First-principles data

compound, symmetry, case, theory, remark, result
K2 O1 P2 Sc2, "I4/mmm, tetragonal", -, r²SCAN, -, field gradient Vzz (K) 0.135 ×10²¹ V/m²; field gradient's asymmetry (K) 0.00; quadrupole coupling size (K) 0.197 MHz; highest NQR line (K) 0.099 MHz; field gradient Vzz (Sc) 2.90 ×10²¹ V/m²; field gradient's asymmetry (Sc) 0.78
Hf2 Zr7, "P-62m, hexagonal", -, r²SCAN, -, field gradient Vzz (Hf) -3.09 ×10²¹ V/m²; field gradient's asymmetry (Hf) 0.00; quadrupole coupling size (Hf) 252 MHz; highest NQR line (Hf) 54.0 MHz
Mn1 Na3 O4, "Pmn21, orthorhombic", -, r2SCAN+U, -, bulk modulus 51 GPa
amorphous Hf65Al35 oxynitride with 50% N, -, -, r2SCAN+rVV10, a learned potential made the glass, density 8.22 g/cm³
Ba3 C5 F2 La2 O15, "C2/m, monoclinic", -, r²SCAN, -, electronic permittivity 2.96; ionic permittivity 7.77; refractive index 1.72; birefringence 0.155; reflectance below the gap 0.070; electronic polarisability 34.2 Å³ per formula unit
K1 Pt1 Rb1 Se2, "Imm2, orthorhombic", -, r2SCAN+rVV10, -, mean electron mass 0.61 m_e
Sr2NdMn2O7, I4/mmm, -, r²SCAN, -, volume 12.3 Å³/atom
Ba4 Bi2 P1, "C2/m, monoclinic", -, r2SCAN+rVV10, -, energy above hull 77 meV/atom; cohesive energy 3.65 eV/atom; density 5.91 g/cm³
Mg3Al, I4/mmm, no spin, r²SCAN, -, shear modulus 27.2 GPa; Young's modulus 68.8 GPa
Cu3 Ni2, "P-3m1, trigonal", -, MACE-MPA-0 (machine-learned potential), -, lowest optical phonon at the zone centre (negative if imaginary) 63.75 cm⁻¹
B2 Fe1 Rh5 Ti2, "P4/mbm, tetragonal", "neutral antisite B on the Fe sublattice, pure-element reservoirs, 40-atom supercell", PET-OMat-S (machine-learned potential), -, defect formation energy -0.32 eV
Fe5 Ta4 Ti1, "P4/mmm, tetragonal", (001)-plane biaxial strain: -2.4%, mBEEF, doubtful, net moment 0.41 μB/atom
silver hexafluoroantimonate, "Fm-3m, cubic", -, r²SCAN, -, "electrons per atom (filled shells, F 2p) 5.6; band centre from the valence band top (filled shells, F 2p) -4.29 eV"
Cu1 Rh3 Sc4, "P4/mmm, tetragonal", -, PBEsol+DMFT, -, largest lasting moment of a d shell in the paramagnet 0.053 μB; largest instantaneous moment of a d shell 1.172 μB
potassium ferrite(010), "Cc, monoclinic", -, r²SCAN, -, surface ionization energy 3.83 eV
Br1 F2 I1 Pb2, "P4mm, tetragonal", -, r2SCAN+rVV10, -, mean Bader basin volume (Pb) 21.8 Å³; mean Bader basin volume (I) 40.9 Å³; mean Bader basin volume (Br) 32.9 Å³; mean Bader basin volume (F) 13.1 Å³
Al1 Li4 Mg1 Pt2, "P-4m2, tetragonal", -, r²SCAN, -, field gradient Vzz (Mg) -0.06 ×10²¹ V/m²; field gradient's asymmetry (Mg) 0.00; quadrupole coupling size (Mg) 0.301 MHz; highest NQR line (Mg) 0.090 MHz; field gradient Vzz (Al) 0.23 ×10²¹ V/m²; field gradient's asymmetry (Al) 0.00
platinum ditelluride monolayer/rhodium (111) interface, -, -, r2SCAN+rVV10 with HSE06 band edges, "the sheet didn't stay whole; this method failed a lab check: a barrier's change between two contacts, against spectra", electron barrier 1.06 eV; hole barrier -0.411 eV
Cu1 Pd1 Sc2, "P4/mmm, tetragonal", -, r2SCAN+rVV10, -, density of states within about 0.2 eV of the Fermi level 0.696 states/eV per atom; mean Fermi velocity 5.304 10⁵ m/s
ThCN, C2/m, -, r²SCAN, -, hole mass (along a) 0.66 m_e; hole mass (along b) 0.68 m_e
Ga2 Pd1 Tb1(010), "Cmcm, orthorhombic", "Tb-terminated, with 2 Ga beneath", r²SCAN, -, outer atoms move out from slab middle (Tb) -0.11 Å
Ga5 In1 Sb6, "P2, monoclinic", "Sn-on-Ga substitution (site 2 of 3), substitution level 1/10", r²SCAN, doubtful, substitution energy 0.95 eV
Ag1 F1 O2 Te1, "P21/m, monoclinic", -, r2SCAN+rVV10 shifted to the HSE06 gap, -, refractive index at long wavelengths 2.04; electronic permittivity 4.15; refractive index at 589 nm 2.10; birefringence at long wavelengths 0.149; birefringence at 589 nm 0.168; Abbe number 21
Ga2AlPAs2, Cm, -, PET-OMAD-S (machine-learned potential), without LO-TO splitting, top optical phonon 409 cm-1